{"formula": "N2H8ThW6S20Br14", "sg": "P-1, #2", "case": "(001) surface plane", "xc": "HSE06, as a correction to r²SCAN+rVV10", "surface HSE06-calculated ionization energy (IE) [eV]": 5.10, "depth of the HSE06 conduction band minimum below the vacuum level [eV]": 2.09}